## lithium chromate(V) (Pmn2₁), start: r²SCAN+U
DFT (r2SCAN+U) results
Hubbard-corrected r2SCAN band gap underlying one-shot GW: 0.70 eV